DFT (r2SCAN) predicts that Ba$_2$Pd$_3$Sn (space group R-3m) has a λ$_{dip}$ (reflectance) of 580 nm and a reflectance at the dip of 41 %.